Computed values

1. AlCl2F (space group Immm, #71): r2SCAN+rVV10 calculated minimum direct energy gap 6.09 eV
2. Hf2GeO6 (space group C2/c, #15): DFT (r2SCAN) calculated minimum direct energy gap 4.58 eV
3. Sc3CrO6 (space group R-3, #148): B3LYP calculated minimum direct energy gap 5.11 eV
4. ZnHfN2 (space group P3m1, #156): GW (G₀W₀@r2SCAN) calculated minimum direct energy gap 3.70 eV, Z factor at the valence band edge 0.77, quasiparticle weight at the conduction band minimum 0.81, calculated energy gap including spin-orbit interaction 3.32 eV, calculated smallest same-k valence-to-conduction gap with SOC 3.67 eV